{"formula": "Rb2PtI4Cl2", "sg": "C2/m", "xc": "r2SCAN+rVV10 shifted to the HSE06 gap", "computed absorption edge offset above Eg [eV]": 0.76, "direct absorption edge (α = 10 μm⁻¹) [eV]": 2.42, "absorption coefficient at 589 nm from direct transitions [per μm]": 1.9, "ideal PCE at 0.5 μm absorber thickness (direct transitions only) [%]": 12.0}
{"formula": "Ba2Sr3Al6", "sg": "P-6m2", "xc": "r²SCAN", "ρλ along the worst axis [×10⁻¹⁶ Ω m²]": 33.7, "current spin polarization [%]": 4}
{"formula": "Si2ON2", "sg": "Cmc21", "case": "F on N's site", "xc": "r2SCAN with HSE06 band edges", "unpaired electron count at charge +2": 0.00, "unpaired electron count at charge 0": 0.00, "unpaired electron count at charge -1": 1, "unpaired electron count at charge -2": 0.00}
{"formula": "K₃WO(SH)S₃", "sg": "Pmn2₁, no. 31", "xc": "r2SCAN+rVV10", "remark": "without LO-TO splitting", "ω_max(Γ) [cm⁻¹]": 2634}
{"formula": "Sr₃MgAu₃", "sg": "C2/m, no. 12", "xc": "r²SCAN", "Vzz at the Mg nucleus [×10²¹ V/m²]": -0.25, "EFG asymmetry (Mg)": 0.43, "Mg quadrupolar coupling constant CQ (absolute value) [MHz]": 1.20, "highest-frequency Mg NQR line [MHz]": 0.347}
{"formula": "L12 TaRh3", "sg": "Pm-3m", "case": "Cd substituting for Rh, 1 in 24", "xc": "GGA-PBEsol", "a-axis lattice constant [angstrom]": 3.860, "average distance from the impurity site to the 12 nearest atoms [angstrom]": 2.777, "volume change per atom [%]": 1.082}
{"formula": "Mg2GeO4", "sg": "I-42d", "xc": "rigid-ion Morse (force field)", "B0 [GPa]": 104, "measured": "Mg2GeO4 (olivine, Pnma): bulk modulus = 120 GPa (single crystal, 298 K, adiabatic)"}
{"formula": "Sr₃CaCl₄F₄", "sg": "P4mm, no. 99", "xc": "HSE", "computed band gap Eg [eV]": 7.15}
{"formula": "La₂Pd₃Ga", "sg": "Fmmm, no. 69", "xc": "r²SCAN", "mean Bader charge on lanthanum atoms [e]": 1.55, "mean Bader charge on palladium atoms [e]": -0.99, "mean Bader charge on gallium atoms [e]": -0.12}
{"formula": "Pd₂TaAl", "sg": "P4/mmm, no. 123", "xc": "r²SCAN", "N(EF) with SOC [per eV per atom]": 0.55}
{"formula": "LaSc₂Ni₉", "sg": "R3̄m, no. 166", "xc": "r²SCAN", "computed band gap Eg [eV]": 0.00}
{"formula": "Mg₄AuGe", "sg": "P4/mmm, no. 123", "xc": "r²SCAN", "ε″ (interband, 0.5 eV)": 30, "ε″ (interband, 0.75 eV)": 34, "ε″ (interband, 1 eV)": 33, "ε″ (interband, 1.25 eV)": 21, "ε″ (interband, 1.5 eV)": 14, "ε″ (interband, 2 eV)": 7.5}
{"formula": "GaV2O5", "sg": "P-1", "xc": "r2SCAN+U", "specific capacity Q at full Li insertion [mAh/g]": 35}
{"formula": "gamma-Ca2SiO4", "sg": "Pnma", "xc": "HSE", "computed smallest direct gap [eV]": 6.10}
{"formula": "MgGa2SiN4", "sg": "Pmn21", "case": "(110) surface", "xc": "r²SCAN", "surface energy σ [J/m²]": 1.80}
{"formula": "CaAl2Te4", "sg": "P4/nbm", "case": "holes", "xc": "r2SCAN + spin-orbit coupling", "peak τ-scaled power factor σS²/τ at 300 K [×10¹⁰ W/(m K² s)]": 11, "peak τ-scaled power factor σS²/τ at 600 K [×10¹⁰ W/(m K² s)]": 22, "peak τ-scaled power factor σS²/τ at 900 K [×10¹⁰ W/(m K² s)]": 34}
{"formula": "MoFe₂ Laves phase", "xc": "r2SCAN + spin-orbit coupling", "magnetocrystalline anisotropy constant [MJ/m³]": -0.36, "MCA energy [meV per magnetic atom]": -0.044, "spin magnetisation [T]": 1.60}
{"formula": "InAl₄P₄As", "sg": "I4̄, no. 82", "xc": "r²SCAN", "B0 [GPa]": 83}
{"formula": "strontium stannate", "sg": "Cmcm, no. 63", "case": "[100] axis strained uniaxially by +1.6%", "xc": "r²SCAN", "lowest optical-branch frequency at the BZ center (negative for an imaginary mode) [cm⁻¹]": 91.74, "average high-frequency dielectric constant": 3.978, "directionally averaged long-wavelength refractive index": 1.994}
{"formula": "Ag3AsO4", "sg": "P-43n", "case": "(100) surface, ending in half a plane of Ag over 2 O", "xc": "r²SCAN", "direction-averaged surface stress (tensile positive) [N/m]": 1.4}
{"formula": "WSiO₅", "sg": "C2/c, no. 15", "xc": "GW (G0W0 from r2SCAN)", "computed band gap Eg [eV]": 4.28}
{"formula": "RhSeSO₈", "sg": "Cm, no. 8", "xc": "r2SCAN-L", "largest local magnetic moment (spin contribution) [μ_B]": 0.524}
{"formula": "Pt₂Te₃Se", "sg": "C2/m, no. 12", "xc": "r2SCAN+rVV10", "density of states at the Fermi energy [per eV per atom]": 0.36}
{"formula": "GeSiTe₃", "sg": "P3̄1m, no. 162", "case": "(101̄2) slab", "xc": "r2SCAN+rVV10", "surface energy σ [J/m²]": 0.29}